| Compound | Space group | Case | Method | Remark | Result |
|---|---|---|---|---|---|
| monoclinic As1 B3 P3 Sb1 | Cm | cell parameters taken from AlB<sub>3</sub>P<sub>3</sub>As | DFT-LDA | - | density of states within about 0.2 eV of the Fermi energy 0.185 states/eV per atom |
| tetragonal Al2 Co3 Mo1 | P4/mmm | (101) facet, 5.2 Å thick | DFT-LDA | - | density of states within about 0.2 eV of the Fermi energy 0.857 states/eV per atom |
| Pb2HgSnS4 | Pmm2 | - | DFT (PBEsol) | - | density of states within about 0.2 eV of the Fermi energy 0.139 states/eV per atom |
| tetragonal Co5 Mn1 Pt2 | I4/mmm | - | MS-B86bl | - | density of states within about 0.2 eV of the Fermi energy 0.496 states/eV per atom; spin polarization near the Fermi level -23.06 %; largest local magnetic moment (spin contribution) 3.577 μB |
| V5Mo4 | P-3m1 | - | DFT-LDA | - | density of states within about 0.2 eV of the Fermi energy 0.847 states/eV per atom |
| In5PBi2Sb2 | R3m | on the lattice of Ga5PBi2Sb2 | DFT (PBEsol) | - | density of states within about 0.2 eV of the Fermi energy 0.073 states/eV per atom |
| ScZrPtPd | F-43m | (110) surface, 7.0 Å film | HSE06 hybrid DFT | - | density of states within about 0.2 eV of the Fermi energy 0.410 states/eV per atom |
| rhombohedral As1 Te1 Y2 | R-3m | - | optB86b-vdW | doubtful | density of states within about 0.2 eV of the Fermi energy 0.393 states/eV per atom; average Fermi velocity 5.845 10⁵ m/s |
| CeCu2Si2 | I4/mmm | (100) surface, 8.1 Å film | HISS | doubtful: the average over energy may be far from the value at the Fermi level itself, and can even change the other way | density of states within about 0.2 eV of the Fermi energy 0.522 states/eV per atom |
| tetragonal Ag3 Au1 La4 | P4/mmm | - | LAK | - | density of states within about 0.2 eV of the Fermi energy 0.959 states/eV per atom |
| Ca3MgZn2N2Sb2 | Pm | on the lattice of Ca3MgZn2N2As2 | HSE06 hybrid DFT | - | density of states within about 0.2 eV of the Fermi energy 0.026 states/eV per atom |
| trigonal Nb1 Ni2 Ti1 Zn2 | P-3m1 | (11-20) facet, 8.5 Å thick | r²SCAN+rVV10 | - | density of states within about 0.2 eV of the Fermi energy 0.869 states/eV per atom |
| Al1 Ca1 Pt1 | - | film with its surfaces parallel to the (100) planes, approx. thickness 7 Å, Si instead of the outermost Al | DFT (PBEsol) | - | density of states within about 0.2 eV of the Fermi energy 0.389 states/eV per atom |
| Sr3N2 | P-3m1 | - | DFT-LDA | - | density of states within about 0.2 eV of the Fermi energy 0.828 states/eV per atom |
| monoclinic Se6 Ta1 Ti2 | C2/m | - | MVS | - | density of states within about 0.2 eV of the Fermi energy 0.401 states/eV per atom |
| rhombohedral Co5 Ni2 Pd1 | R3m | at 15 GPa | SOGGA | - | density of states within about 0.2 eV of the Fermi energy 1.146 states/eV per atom; spin polarization near the Fermi level -71.22 %; largest local magnetic moment (spin contribution) 1.685 μB |